Computed values

Q: What does HSE06 hybrid DFT give for HgPb5S6 (space group C2/m) ((001) plane strained biaxially by +1.6%, remaining dimensions unchanged)?
A: The calculated direct band gap is 1.562 eV, the strain energy is 4.163 meV per atom and the mean in-plane stress (negative in compression) is 1.644 GPa.